Calculated properties

r²SCAN run on rubidium sodium ruthenium oxide (RbNaRuO₄) [P2₁/m] finished: atomic volume = 18.3 Å^3/atom
r²SCAN run on CoNi7 [P-6m2] finished: colour parameter L* = 88, redness (a*) = -1, CIELAB b* = 3, C*_ab = 3
Boltzmann equation in r2SCAN+rVV10, with Ga's mass set to 27 run on SnGa₄Sb₂Te [I4̄2m], temperature: 300, mass of: Ga, mass: 27.0 finished: Tr(κ_ph)/3 at T = 300 K from the phonon Boltzmann equation at the r2SCAN level, with one atomic species assigned a different mass = 21.66 W/mK, lattice thermal conductivity along the most conductive direction at 300 K (BTE, r2SCAN, atomic mass of one element changed) = 22.78 W/mK, r2SCAN BTE phonon thermal conductivity κ_ph in the direction of poorest heat conduction at 300 K, with one element assigned a different mass = 19.42 W/mK, r2SCAN-BTE phonon thermal conductivity anisotropy factor (highest/lowest direction) at 300 K after changing the atomic mass of one element = 1.17, mean phonon thermal conductivity of the isotopically pure crystal at 300 K from the Boltzmann transport equation in r2SCAN, with the mass of one element altered = 22.57 W/mK, average phonon linewidth-to-frequency ratio at 300 K from the r2SCAN Boltzmann transport equation with the mass of one element modified = 0.61 %
LDA run on calcium magnesium selenide (Ca₂MgSe₃) [P3̄m1] finished: theoretical smallest valence-to-conduction band gap at the same k-point = 2.687 eV
TM run on Ra₄AsP₃H₄ [R3m] finished: CBM effective mass = 0.49 m_e
r2SCAN and r2SCAN+rVV10 run on Cu2WS4 [P-42m] (remark: signs depend on the cell's orientation) finished: linear electro-optic coefficient r41 = -1.23 pm/V, linear electro-optic coefficient r63 = -0.62 pm/V
r²SCAN run on La-Pt-Ga compound La₂Pt₂Ga [C2/c] finished: ε_1 at 633 nm = -6.0, imaginary part of the dielectric function at 633 nm = 19
HSE run on Ga₇InP₆As₂ [Cm], Al_Ga (site 4 of 7), doped with 7.14% aluminum finished: lattice parameter along the a axis = 25.83 Å, b = 3.939 Å, c = 6.831 Å, ⟨d⟩ from the doped site to its 4 NNs = 2.390 Å, relative change in mean atomic volume = -0.061 %
HSE run on a-HfO₂, vanadium at the hafnium position (remark: this method failed its lab check; a learned potential made the glass) finished: standard deviation of the (+1/0) trap level above E_V among sites = 0.24 eV, standard deviation of the (0/-1) trap level above E_V among sites = 0.32 eV, standard deviation of the (-1/-2) trap level above E_V among sites = 0.37 eV
GGA-PBEsol run on AlBN₂ [R3m] finished: min. optical phonon freq. at Γ (imag. as negative) = 153.2 cm⁻¹, directionally averaged lattice thermal conductivity κ_L at 300 K = 44.85 W/mK, lattice thermal conductivity perpendicular to the c axis at 300 K = 50.16 W/mK, mean κ_lat of the monoisotopic crystal at T = 300 K = 45.62 W/mK
HSEsol run on defect chalcopyrite Ga₂ZnTe₄ finished: magnetic moment per atom = 0.00 μB per atom
LDA run on cubic Laves phase Co₂Ti, Ta_Co, 1 out of 16 (remark: doubtful: it includes the strain energy of another functional's geometry) finished: energy of substitution = 0.78 eV